When BaMnSn [P4/nmm] is calculated with PBEsol+DMFT, the largest lasting moment of a d shell in the paramagnet is 4.720 μB and the largest instantaneous moment of a d shell is 4.753 μB.

We ran PBEsol+DMFT on Cu2CdO4 [I41/amd] and found that its largest lasting moment of a d shell in the paramagnet is 0.000 μB and its largest instantaneous moment of a d shell is 0.832 μB.

We ran PBEsol+DMFT on MnIr3 [Cmcm] and found that its largest lasting moment of a d shell in the paramagnet is 1.213 μB, its largest instantaneous moment of a d shell is 2.410 μB and its mass enhancement of the quasiparticles is 1.729.

We ran PBEsol+DMFT on TaCoIr [Cmmm] and found that its largest lasting moment of a d shell in the paramagnet is 0.131 μB, its largest instantaneous moment of a d shell is 1.446 μB and its mass enhancement of the quasiparticles is 1.188.